DFT results

According to DFT-r2SCAN, orthorhombic La6Si2Sb (Immm, orthorhombic) has a number of 5s electrons per antimony atom in filled states of 1.5, a centre of gravity of the occupied Sb 5s states with respect to the Fermi energy of -9.40 eV, a number of 5p electrons per antimony atom in filled states of 3.6 and a centre of gravity of the occupied Sb 5p states with respect to the Fermi energy of -2.71 eV.